Calculated properties

DFT-PBEsol predicts that cubic Nb3Cu (space group No. 223) (using the Nb3Au cell parameters) has a Poisson's ratio (Hill average) of 0.314, a longitudinal speed of sound in a polycrystal of 5.137 km/s, a transverse speed of sound in a polycrystal of 2.678 km/s and an elastic Debye temperature of 344.7 K.
DFT-HSE06 gives cubic Zr3VO (space group No. 221) a Poisson's ratio (Hill average) of 0.269, a longitudinal speed of sound in a polycrystal of 6.420 km/s, a transverse speed of sound in a polycrystal of 3.610 km/s and an elastic Debye temperature of 463.3 K.
DFT-PBEsol gives rhombohedral Nb2W3Al (space group No. 166) a Poisson's ratio (Hill average) of 0.309, a longitudinal speed of sound in a polycrystal of 5.361 km/s, a transverse speed of sound in a polycrystal of 2.819 km/s and an elastic Debye temperature of 367.7 K.
DFT-PBEsol predicts that cubic Cd3CoO4 (space group No. 221) (remark: not the ground state) has a Poisson's ratio (Hill average) of 0.371, a longitudinal speed of sound in a polycrystal of 5.236 km/s, a transverse speed of sound in a polycrystal of 2.370 km/s and an elastic Debye temperature of 345.2 K.